Calculated properties

orthorhombic La2Ta3O8S2 in Pnnm was studied in r2SCAN, of the electrons alone, at long wavelengths, where its n_max − n_min equals 0.269 and its n equals 2.391.
MgSi2O5 in P-1 was studied in r2SCAN, of the electrons alone, at long wavelengths, where its n_max − n_min equals 0.017 and its n equals 1.514.
Within r2SCAN, of the electrons alone, at long wavelengths, trigonal zinc tin nitride in P3m1 is found to have a n_max − n_min of 0.149 and a n of 2.750.